Simulation summary

Within r2SCAN, Hf5VRu4 [P4/mmm] is found to have a formation energy relative to the convex hull of 0.0 meV/atom, an E_coh of 6.87 eV atom⁻¹, a Fermi-level density of states of 0.20 per eV per atom, a band value of the electronic specific heat coefficient of 4.8 mJ/(mol K²), a ρ of 13 g/cm³ and a DFT+SOC formation energy of -0.718 eV atom⁻¹.